Calculated properties

InMg4SbTe4 [Imm2, orthorhombic], carriers: holes | HSE06 hybrid DFT | smallest eigenvalue of the HSE06 hole effective mass tensor 0.20 m0 | maximum effective mass of holes over all directions with the HSE06 hybrid functional 12.18 m0 | assured valence-band density of states effective mass at the HSE06 level 0.94 m0 | Nv*K* for holes (HSE06) 2.4 | assured hole Fermi surface complexity factor (HSE06) 2.4 | smallest HSE06 direct gap between the top two valence bands near the band edge 0.11 eV